First-principles data

According to r2SCAN, Rh3AlBi2 (P-62m, No. 189) has a unit cell volume (Z = 1) of 120.4 Å³. At the PBE+D3(BJ) level, MgSn5O6 (Pm, No. 6) shows a cell volume of 216.3 Å³, a number of formula units Z of 1 and a volume per atom of 18.03 Å³. According to MACE-MPA-0+D3(BJ) (machine-learned potential), HfZr2S4Se2 (P-3m1, No. 164) has a unit cell volume (Z = 1) of 204.0 Å³ and a volume per atom of 22.67 Å³. At the PET-OMAD-S (machine-learned potential) level, NbIr (P4/mmm) shows a cell volume V of 31.13 Å³ and a number of formula units Z of 1. According to SevenNet-l3i5 (machine-learned potential), Ca2LaScCu2Se6 (Pm) has a unit cell volume (12 atoms) of 293.0 Å³. According to PBE, MnCu2P (I4_1/amd, No. 141) has a unit-cell volume of 399.0 Å³ and a number of atoms in the cell of 32. According to PBE+D3(BJ), In2SSeTe (R3m, No. 160) has a unit cell volume (hexagonal axes, 15 atoms) of 385.7 Å³ and a volume per atom of 25.71 Å³. At the PET-MAD-S 1.6 (machine-learned potential) level, ordered Ba0.25Sr0.75HAs (Imm2, No. 44) shows a unit cell volume of 583.0 Å³ and a number of atoms in the cell of 24.